DFT results

Q: What does r2SCAN give for Ba2HgF6 (Immm)?
A: The cell volume (18 atoms) is 320.6 Å³.

Q: What does PBEsol give for ZnLu2S4 (Fd-3m, #227)?
A: The cell volume is 1222 Å³, the number of formula units Z is 8 and the volume per atom is 21.82 Å³.

Task: estimate the HSE06 result for LaZrSbO6 (P312, #149).
Answer: cell volume (Z = 1) 130.0 Å³

Q: What does rev-vdW-DF2 give for nickel phosphorus trisulfide (C2/m, #12)?
A: The cell volume is 363.4 Å³ and the number of atoms in the cell is 20.

Q: What does PET-MAD-S 1.6 (machine-learned potential) give for In4Al4P4SbAs3 (R3m, #160)?
A: The cell volume (hexagonal axes) is 1203 Å³ and the number of atoms in the cell is 48.

Q: What does HISS give for Au3Cu (Pmmn)?
A: The cell volume is 130.5 Å³ and the number of atoms in the cell is 8.

Q: What does PBEsol give for AgZnSO4F (C2/c, #15)?
A: The cell volume (Z = 4) is 385.2 Å³.

Task: estimate the LDA result for TiZrC (P3m1).
Answer: cell volume 43.55 Å³ and number of atoms in the cell 3

Q: What does r2SCAN+D3(BJ) give for bcc tantalum?
A: The cell volume (2 atoms) is 35.67 Å³.

Q: What does PBE give for Na3Y3I4Br8 (P2/m, #10)?
A: The cell volume is 956.3 Å³ and the number of formula units Z is 1.

Q: What does PBEsol give for MgCdHg4Te6 (P3m1)?
A: The cell volume is 411.3 Å³ and the number of formula units Z is 1.

Q: What does PBE give for SbGa2AlN4 (P-42m)?
A: The cell volume (8 atoms) is 106.8 Å³ and the volume per atom is 13.34 Å³.